With DFT-r2SCAN, we obtain for Sc5Zr5Bi6 (Amm2) a formation energy of -0.59 eV/atom.
With RPA@r²SCAN, we obtain for CrGe2 (I4/mmm) a formation energy of 0.06 eV/atom.
Calculations on KHI2 (I4/mcm) with DFT-HSE06 yield a formation energy of -0.86 eV/atom.
With r²SCAN+D4, we obtain for TiRh (P4/mmm) a formation energy of -0.78 eV/atom. Measurements on TiRh (phase not stated) find a formation enthalpy of -143 kJ/mol, or -0.741 eV/atom (calorimetry at 1400 K, high-temperature mixing calorimetry).
With PET-OMat-S (machine-learned potential), we obtain for PtPdNi6Si4 (Pm) a formation energy of -0.55 eV/atom.
With DFT-r2SCAN, we obtain for Cr4SnS8 (F-43m) a formation energy of -0.90 eV/atom.
With AM05, we obtain for silver aluminum disulfide (P3m1) a formation energy of -0.65 eV/atom.
With DFT-r2SCAN, we obtain for Cs2Pd(SeO3)2 (C2/m) a formation energy of -1.17 eV/atom.
Calculations on SrMgGa4 (P-6m2) with PET-OMat-S (machine-learned potential) yield a formation energy of -0.32 eV/atom.
Calculations on HfCoSi (I4/mmm) with r²SCAN+rVV10 yield a formation energy of -0.76 eV/atom.
With WC, we obtain for Au2ZnAsS4 (I-42m) (remark: doubtful: it includes the strain energy of another functional's geometry) a formation energy of -0.02 eV/atom.
Calculations on LaRuIrAsP (C2221) with DFT-HSE06 yield a formation energy of -1.08 eV/atom.
Calculations on Cd2LaNi (Cmcm) with DFT-r2SCAN yield a formation energy of -0.37 eV/atom.
Calculations on Pt3S2Se2Te2 (C2/m) with DFT-r2SCAN (remark: doubtful: it includes the strain energy of another functional's geometry) yield a formation energy of -0.40 eV/atom.
Calculations on OsIn31P32 (P-43m) with r²SCANh yield a formation energy of -0.36 eV/atom.
Calculations on Pb3Ge2SSe4 (R3m) with DFT-r2SCAN yield a formation energy of -0.44 eV/atom.
With DFT-r2SCAN, we obtain for Sr2AgAu3 (Cm) a formation energy of -0.69 eV/atom.
Calculations on TaAg2Al5 (I4/mmm) with AM05 (remark: doubtful: it includes the strain energy of another functional's geometry) yield a formation energy of -0.14 eV/atom.
Calculations on Cd2(SO4)(OH)2 (C2/c) with DFT-r2SCAN yield a formation energy of -1.40 eV/atom.
With DFT-r2SCAN, we obtain for La3Mg3Pd2In (P-62m) a formation energy of -0.57 eV/atom.
Calculations on ZrTa2GaC2 (P63mc) with DFT-r2SCAN yield a formation energy of -0.77 eV/atom.
Calculations on Na2HgSnCl6 (R3) with r²SCAN+rVV10 yield a formation energy of -1.44 eV/atom.
Calculations on Mg2Cd4SeSTe4 (Cm) with DFT (LDA) yield a formation energy of -0.61 eV/atom.
With r²SCAN+rVV10, we obtain for B5AsN4 (P21) a formation energy of -1.09 eV/atom.